crystal & space group & system & functional & remark & result \\
\hline
La$_6$Mg$_{23}$Te & No. 225 & - & r2SCAN & - & C11 63.9 GPa; C12 28.2 GPa; C44 30.1 GPa \\
CaNiP2O7 & P-1 & (100) surface, ending in O over O, from the bulk band edges & HSE06 & - & surface ionization energy 9.18 eV \\
In on top of SiGe(110) & - & - & r2SCAN with HSE06 band edges & - & Φ$_{Bn}$ 0.881 eV; Φ$_{Bp}$ 0.153 eV \\
C$_{32}$H$_{16}$GeI$_4$N$_8$ & No. 2 & - & r2SCAN+rVV10 & - & hull distance 242 meV/atom; crystal binding energy relative to isolated atoms 5.41 eV/atom; crystallographic density D$_x$ 2.40 g/cc; SOC-corrected formation energy 0.036 eV/atom \\
crystalline Cr deposited on a-Al$_2$O$_3$, with 4.5 O/nm² at the interface & - & - & r2SCAN & a learned potential made the glass; this method failed its lab check & effective work function (EWF) 4.533 eV \\
Cd7Se2Te5 & C2/m & - & PBEsol & - & frequency of the lowest Γ-point optical mode (negative values denote imaginary frequencies) 35.14 cm⁻¹ \\
W(111) [Im$\bar{3}$m]/Ag$_3$AsS$_4$(010) [Pmn2$_1$] interface & - & - & r2SCAN+rVV10 & - & shortest distance across the interface 2.28 angstrom; dipole potential step across the interface -1.29 eV \\
CTe$_2$ & No. 60 & +0.8% equibiaxial strain in (001) & rVV10 & - & E(ε) − E(0) 0.232 meV/atom; mean in-plane stress σ$_∥$ (positive = tensile) 0.137 GPa \\
CaGa$_2$ & No. 74 & - & r2SCAN & - & mean Ca Bader volume 14.5 Å3; mean Ga Bader volume 24.2 Å3 \\
TaNi$_{15}$Cu$_4$ & No. 123 & - & r2SCAN & - & mean Ta Bader volume 12.0 Å3; mean Ni Bader volume 11.0 Å3; mean Cu Bader volume 10.6 Å3 \\
Hg$_3$In$_2$Se$_6$ & No. 146 & - & r2SCAN+rVV10 & - & hull distance 22 meV/atom; crystal binding energy relative to isolated atoms 2.59 eV/atom; crystallographic density D$_x$ 6.83 g/cc; SOC-corrected formation energy -0.444 eV/atom \\
NbRhGe & No. 216 & electrons & HSE06 + spin-orbit coupling & - & 600 K Seebeck coefficient when doped to 1e+18 carriers per cubic centimeter -523 μV/K; 600 K Seebeck coefficient when doped to 1e+19 carriers per cubic centimeter -327 μV/K; 600 K Seebeck coefficient when doped to 1e+20 carriers per cubic centimeter -150 μV/K; 600 K Seebeck coefficient when doped to 1e+21 carriers per cubic centimeter -48 μV/K \\
Cs$_4$AgSb$_2$Cl$_{12}$ & No. 166 & - & r2SCAN+rVV10 & - & unscreened Drude plasma frequency ħω_p 1.10 eV; smallest principal Drude plasma energy ħω_p 0.60 eV; lowest plasmon frequency 1.01 eV; spectral width of the transmission window above the plasmon 2.13 eV; solar energy absorption of an opaque layer 86 %; luminous transmittance of a 10 nm thick film 97 % \\
Sc$_2$Cu$_2$Sn(100) surface & No. 127 & thickness t = 7.1 Å & r2SCAN & - & mean distance to the closest neighbouring atom 2.619 angstrom; distance between the top and bottom atomic planes of the slab 5.585 angstrom; separation of the closest pair of atoms 2.487 angstrom \\
In3O3(BO3) & Cm & - & r2SCAN & - & modulus of rigidity (G) 53 GPa; elastic modulus 143 GPa \\
Co$_2$RuIr & No. 119 & - & r2SCAN & - & nearest-neighbour bond length d(Co–Ir) 2.59 angstrom; nearest-neighbour bond length d(Co–Ru) 2.59 angstrom \\
Sc$_2$Ru$_5$ZnSi$_2$ & No. 127 & - & r2SCAN & - & E$_{form}$ -0.60 eV/atom \\
Y3S2 & R-3m & - & PET-OMat-S (machine-learned potential) & - & frequency of the lowest Γ-point optical mode (negative values denote imaginary frequencies) 92.37 cm⁻¹ \\
Sn6S5Se & C2/m & on the lattice of Pb6S5Se & SevenNet-l3i5 (machine-learned potential) & - & frequency of the lowest Γ-point optical mode (negative values denote imaginary frequencies) -96.14 cm⁻¹ \\
YSc3Ir4 & P4/mmm & - & r2SCAN & - & luminous transmittance of a 10 nm thick film 43 %; hyperbolic bandwidth 0.00 eV; ⟨ε$_2$^inter⟩ (800–2500 nm) 52 \\
ordered Zr$_{0.5}$Ti$_{0.5}$VN$_2$ & No. 160 & - & PBEsol+DMFT & - & highest long-lived on-site d-electron moment in the paramagnetic (PM) phase 0.753 μ_B; highest instantaneous on-site magnetic moment of the d electrons 1.925 μ_B \\
Ba$_6$Sr$_3$Pb$_3$Cu$_6$Sn$_6$Sb$_2$S$_{32}$ & No. 146 & - & HSE06 & - & calculated E$_g$^dir 2.16 eV; crystallographic density D$_x$ 4.51 g/cc; energy relative to the most stable decomposition products 18 meV/atom \\
CsMn$_2$SbCl$_8$ & No. 155 & - & r2SCAN+U+rVV10 & - & hull distance 134 meV/atom; crystallographic density D$_x$ 3.16 g/cc; SOC-corrected formation energy -1.435 eV/atom \\
In6Al2P5As3 & P1 & neutral As vacancy (next to 1 Al and 3 In), 32-atom cell & r2SCAN & - & average outward breathing displacement of the defect's nearest neighbours -0.230 angstrom; maximum atomic displacement in the host lattice 0.689 angstrom \\